{"formula": "Y2WO6", "sg": "P212121", "case": "W on Y's site, site 4a at 0.02 0.1 0.47", "xc": "HSE", "(-2/-3) CTL above the VBM [eV]": 4.53, "(-2/-3) CTL below the CBM [eV]": 0.45}